MACE-MPA-0 (machine-learned potential) run on hexagonal VRbCl3 (P63/mmc) (remark: not the ground state) finished: lowest optical phonon frequency at Γ (imaginary shown as negative) = 19.09 1/cm
r²SCAN+SOC run on monoclinic CrY2N4 (P21/m) finished: intrinsic Seebeck coefficient at 900 K = -26 uV/K
r²SCAN+SOC run on orthorhombic CrBa3O6 (Cmc21), n-type conduction (remark: The undoped crystal's own electrons and holes change the coefficient by 10 μV/K or more up to 10¹⁹ per cm³ at 600 K and up to 10²⁰ at 900 K, and the second set's often at heavier doping and lower temperature too. Those values, of which some even have their sign reversed, hang on the gap, and on giving electrons and holes the same relaxation time. r2SCAN usually makes a gap too narrow. HSE06 gives these bands a gap of 1.86 eV; The electrons are so heavy that they may hop rather than move in bands, which the calculation assumes) finished: thermoelectric power (TEP) at 900 K with doping of 1e+18 per cubic centimetre = 490 uV/K, thermoelectric power (TEP) at 900 K with doping of 1e+19 per cubic centimetre = 391 uV/K, thermoelectric power (TEP) at 900 K with doping of 1e+20 per cubic centimetre = -342 uV/K, thermoelectric power (TEP) at 900 K with doping of 1e+21 per cubic centimetre = -234 uV/K
r2SCAN meta-GGA run on monoclinic Zn3PtZr (P21/m) finished: electronic density of states N(E_F) with SO coupling = 0.46 per eV per atom, cohesive energy per atom with spin-orbit coupling (SOC) = 3.52 eV/atom
r2SCAN meta-GGA run on hexagonal CuTi6P2 (P-62m) finished: L* = 78, colour parameter a* = 2, CIE 1976 b* coordinate = 2, metric chroma C*_ab = 3
PBEsol+U run on ziesite (V2Cu2O7) (remark: without LO-TO splitting) finished: highest Γ-point phonon frequency = 975 1/cm
r2SCAN meta-GGA run on Y2PtAg3 (Pmm2) finished: mean atomic volume = 21.7 Å³ per atom
r²SCAN+U run on trigonal Hf2MnSr3O9 (P-3m1) finished: Weiss temperature = -42 K